DFT results

Calculations on Si3(NH3)H3NBr6 (Cm) with r2SCAN+D4 yield a ρ of 2.58 g/cm3 and an energy relative to competing phases of 74 meV atom⁻¹.
With r2SCAN+rVV10, we obtain for Bi₄PbHg₃Li₂ (P4/mmm, no. 123) a ρ of 10.41 g/cm3, an energy relative to competing phases of 46 meV atom⁻¹, an atomization energy per atom of 2.00 eV atom⁻¹ and a DOS(EF) of 0.33 per eV per atom.